DFT results

Formula, Space group, System, Functional, Static dielectric constant ε_s (AMSET input), ħω_po [meV]
LuYCBr2, "P3m1, No. 156", "temperature: 300, bands: hse06, carriers: electrons, doping: 19", phonons at Γ and the response to a field (r2SCAN+rVV10), 22.6, 43